DFT results

crystal, space group, case, functional, remark, result, lab value
NbRhSr4O8, "Cmmm, orthorhombic", p-type transport, HSE06+SOC, -, largest ratio of power factor to scattering time at room temperature 12 ×10¹⁰ W/(m K² s); largest ratio of power factor to scattering time at 600 K 17 ×10¹⁰ W/(m K² s); largest ratio of power factor to scattering time at 900 K 19 ×10¹⁰ W/(m K² s), -
IrSi3P3, P21, holes, r2SCAN+SOC, -, Seebeck coefficient S at T = 900 K and doping concentration 1e+18 cm⁻³ 740 μV K⁻¹; Seebeck coefficient S at T = 900 K and doping concentration 1e+19 cm⁻³ 543 μV K⁻¹; Seebeck coefficient S at T = 900 K and doping concentration 1e+20 cm⁻³ 345 μV K⁻¹; Seebeck coefficient S at T = 900 K and doping concentration 1e+21 cm⁻³ 150 μV K⁻¹, -
MoDyO4Cl, "C2/m, monoclinic", at 300 K, DFT-r2SCAN, -, a-axis lattice thermal conductivity 1.9 W/(m·K); κ_L along b 1.8 W/(m·K); κ_ph ∥ c 2.2 W/(m·K), -
Cu2SnS2, Pm, -, r2SCAN shifted to the HSE06 gap, -, "long-wavelength refractive index 3.17; high-frequency dielectric constant ε_∞ 10.0; optical constant n at 589 nm 3.78; birefringence in the long-wavelength limit 0.173; double refraction for 589 nm light 0.178; E_onset (direct absorption, α = 1/μm) 1.52 eV", -
K3VO10S2, "P2_1, monoclinic", p-type transport, r2SCAN+SOC, "The holes are so heavy that they may hop rather than move in bands, which the calculation assumes", Seebeck coefficient S at T = 600 K and doping concentration 1e+18 cm⁻³ 834 μV K⁻¹; Seebeck coefficient S at T = 600 K and doping concentration 1e+19 cm⁻³ 635 μV K⁻¹; Seebeck coefficient S at T = 600 K and doping concentration 1e+20 cm⁻³ 437 μV K⁻¹; Seebeck coefficient S at T = 600 K and doping concentration 1e+21 cm⁻³ 240 μV K⁻¹, -
Ga2Ru, "Fddd, orthorhombic", -, v2-sregTM, -, computed E_gap 0.2 eV, band gap = 0.42 eV
SnAuHf6, "Pm-3, cubic", -, DFT-r2SCAN, -, Hf–Hf nearest-neighbor distance 2.71 Å; first-neighbor distance r(Hf–Au) 3.06 Å; first-neighbor distance r(Hf–Sn) 3.08 Å, -
OsSrCl6, "R-3m, rhombohedral", -, r2SCAN+rVV10, -, ΔE to next VB (same spin) 0.49 eV, -
In5Hg2Te2, "Cmce, orthorhombic", -, r2SCAN+rVV10, -, cell volume per atom 28 Å3/atom, -
InScO2Cl2, "Pmm2, orthorhombic", -, r2SCAN+rVV10, -, first-neighbor distance r(Sc–O) 2.08 Å; first-neighbor distance r(In–O) 2.12 Å; first-neighbor distance r(In–Cl) 2.51 Å; first-neighbor distance r(Sc–Cl) 2.51 Å, -
InPmPbBr6, "P-31c, trigonal", -, r2SCAN+rVV10, -, electric field gradient V_zz at Pb 2.57 ×10²¹ V/m²; Pb quadrupolar asymmetry parameter η_Q 0.00; electric field gradient V_zz at In 0.94 ×10²¹ V/m²; In quadrupolar asymmetry parameter η_Q 0.00; magnitude of the In quadrupole coupling constant 17.5 MHz; frequency of the uppermost In NQR line 2.92 MHz, -
C7H11N3O, "P2_1/m, monoclinic", -, r2SCAN+rVV10, -, electron effective mass 4.00 m_e, -
rocksalt GaN, "Fm-3m, cubic", p-type transport, r2SCAN+SOC, "The undoped crystal's own electrons and holes change the coefficient by 10 μV/K or more up to 10¹⁸ per cm³ at 900 K, and the second set's often at heavier doping and lower temperature too. Those values hang on the gap, and on giving electrons and holes the same relaxation time. r2SCAN usually makes a gap too narrow. HSE06 gives these bands a gap of 1.90 eV", Seebeck coefficient S at room temperature and doping concentration 1e+18 cm⁻³ 724 μV K⁻¹; Seebeck coefficient S at room temperature and doping concentration 1e+19 cm⁻³ 526 μV K⁻¹; Seebeck coefficient S at room temperature and doping concentration 1e+20 cm⁻³ 329 μV K⁻¹; Seebeck coefficient S at room temperature and doping concentration 1e+21 cm⁻³ 150 μV K⁻¹, -
Sr5La19Bi3S29, P1, "gap: own, wavelength: 248, period: 100, width: 30, height: 150", "Meep, on r2SCAN", -, wire-grid polarisation extinction ratio for 248 nm light 42.5 dB; pass-axis transmittance of the wire grid at 248 nm 43 %, -
BiAuOSe, "Cmme, orthorhombic", on the lattice of AuBiOS, DFT-HSE06, without LO-TO splitting, highest phonon wavenumber at q = 0 (without LO–TO splitting) 427 cm^-1, -
tetragonal BaO2, -, -, HSE06+D3, -, ε_s 14, "static permittivity = 10.7 (C11, at 2 MHz)"
Cd3PCl3, "P-3m1, trigonal", -, r2SCAN+rVV10, -, F_vib(50 K) 26 meV per atom; F_vib(100 K) 19 meV per atom; F_vib(200 K) -6 meV per atom; F_vib(298 K) -43 meV per atom; F_vib(600 K) -198 meV per atom; F_vib(1000 K) -464 meV per atom, -
Cr3BO6, "Pnma, orthorhombic", -, r2SCAN+U, -, Cr 3d orbital occupancy per atom 4.1; occupied Cr 3d band center relative to the valence band maximum -2.56 eV; B 2p orbital occupancy per atom 1.0; occupied B 2p band center relative to the valence band maximum -6.92 eV; O 2p orbital occupancy per atom 5.0; occupied O 2p band center relative to the valence band maximum -4.45 eV, -
TiN, Fm-3m, "S migration by the vacancy mechanism, rock-salt, on N's site, paired with a vacancy of N", DFT-r2SCAN, -, energy barrier for three-dimensional migration 3.82 eV; highest transition-state energy among solute hops 3.82 eV, -
AlZn2AgO4, "I-42m, tetragonal", -, DFT-r2SCAN, signs depend on the cell's orientation, linear EO (Pockels) coefficient r63 -6.29 pm/V; linear EO (Pockels) coefficient r41 -5.09 pm/V, -
Rh2Sr2Ge, "C2/c, monoclinic", -, DFT-r2SCAN, -, average atomic basin volume of strontium from Bader analysis 19.4 Å³; average atomic basin volume of rhodium from Bader analysis 26.3 Å³; average atomic basin volume of germanium from Bader analysis 22.7 Å³, -
(010) Ga surface, "Cmcm, orthorhombic", 8.0 Å film, r2SCAN+D3(BJ), -, specific surface energy 0.9 J/m^2, Ga (Cmce): mean surface energy = 0.77 J/m² (293 K)
CoCaSr3O6, "R-3c, rhombohedral", -, r2SCAN+U, -, "root mean square atomic displacement (Sr, ∥ c, 298 K) 0.075 Å; u_rms,⊥c(Sr, 298 K) 0.073 Å; root mean square atomic displacement (Ca, ∥ c, 298 K) 0.061 Å; u_rms,⊥c(Ca, 298 K) 0.075 Å; root mean square atomic displacement (Co, ∥ c, 298 K) 0.055 Å; u_rms,⊥c(Co, 298 K) 0.058 Å", -
Zn3Sc5, "P4/mmm, tetragonal", -, DFT-r2SCAN, -, bulk modulus K 72 GPa, -